DFT results

When rock-salt YS (Fm-3m) is calculated with rev-vdW-DF2, the density of electronic states g(E) within roughly 0.2 eV on either side of the Fermi level is 0.447 states/eV per atom and the average Fermi velocity is 8.868 10⁵ m/s. When rock-salt TiC (#225) (at p = 9 GPa) is calculated with r2SCAN meta-GGA, the density of electronic states g(E) within roughly 0.2 eV on either side of the Fermi level is 0.128 states/eV per atom, the ħω_p (directional average) is 3.842 eV and the direction-averaged ρλ is 23.14 10⁻¹⁶ Ω m². When NbAlN2 (#156) (same cell size and shape as WAlN2) is calculated with r2SCAN meta-GGA, the density of electronic states g(E) within roughly 0.2 eV on either side of the Fermi level is 0.428 states/eV per atom, the average Fermi velocity is 2.262 10⁵ m/s, the ħω_p (directional average) is 2.445 eV, the ħω_p,ab is 2.455 eV, the intraband plasma frequency ω_p (E ∥ c) is 2.426 eV and the direction-averaged ρλ is 19.57 10⁻¹⁶ Ω m². We ran GGA-PBE on Heusler LiPd2Ge (-3% [001] uniaxial strain) and found that its density of electronic states g(E) within roughly 0.2 eV on either side of the Fermi level is 0.481 states/eV per atom, its average Fermi velocity is 6.572 10⁵ m/s and its uniaxial stress (+ tensile, − compressive) is -0.232 GPa. We ran vdW-DF-C09 on NbC (#187) and found that its density of electronic states g(E) within roughly 0.2 eV on either side of the Fermi level is 0.813 states/eV per atom and its average Fermi velocity is 3.705 10⁵ m/s. We ran optB88-vdW on cubic Laves phase Al2La and found that its density of electronic states g(E) within roughly 0.2 eV on either side of the Fermi level is 0.621 states/eV per atom. When tetragonal BaFe2As2 (#139) is calculated with r2SCAN meta-GGA, the density of electronic states g(E) within roughly 0.2 eV on either side of the Fermi level is 0.602 states/eV per atom. We ran GGA-PBEsol on Cu3Au-type AuAg3 and found that its density of electronic states g(E) within roughly 0.2 eV on either side of the Fermi level is 0.307 states/eV per atom, its arithmetic mean of the Voigt and Reuss shear moduli is 35.86 GPa, its E_Hill is 98.65 GPa, its elastic stiffness constant C11 is 159.0 GPa, its elastic stiffness constant C12 is 118.5 GPa and its elastic stiffness constant C44 is 52.56 GPa. We ran GGA-PBEsol on YP (#225) and found that its density of electronic states g(E) within roughly 0.2 eV on either side of the Fermi level is 0.115 states/eV per atom, its arithmetic mean of the Voigt and Reuss shear moduli is 61.72 GPa, its E_Hill is 151.2 GPa, its elastic stiffness constant C11 is 220.6 GPa, its elastic stiffness constant C12 is 27.10 GPa and its elastic stiffness constant C44 is 45.32 GPa. We ran PBE+D3 on a sheet of InPN2 and found that its density of electronic states g(E) within roughly 0.2 eV on either side of the Fermi level is 0.221 states/eV per atom. We ran GGA-PBEsol on VTaSi2 (P-6m2) (remark: doubtful) and found that its density of electronic states g(E) within roughly 0.2 eV on either side of the Fermi level is 0.817 states/eV per atom, its spin polarization near E_F is 22.05 % and its maximum local spin moment is 0.710 μB. We ran GGA-PBEsol on rock-salt BP and found that its density of electronic states g(E) within roughly 0.2 eV on either side of the Fermi level is 0.381 states/eV per atom, its average Fermi velocity is 10.92 10⁵ m/s and its total energy per atom referenced to the zinc-blende (B3) structure is 988.0 meV per atom.